When copper(II) aluminate (space group Fd-3m) is calculated with HSEsol, the spin moment at the Cu site is 0.77 μ_B. When Tl-2212 (TBCCO-2212) is calculated with revPBE, the spin moment at the Cu site is 0.00 μ_B.